{"formula": "hexagonal GaV4MgC2", "sg": "P-6m2", "xc": "N12", "cell volume V (8 atoms) [Å³]": 97.80}